Calculated properties

## Y2Ni3CuSi4 in P-4m2, no. 115
r²SCAN results
mean Bader basin volume (Y): 14.3 Å³
mean Bader basin volume (Ni): 15.0 Å³
mean Bader basin volume (Cu): 13.8 Å³
mean Bader basin volume (Si): 15.3 Å³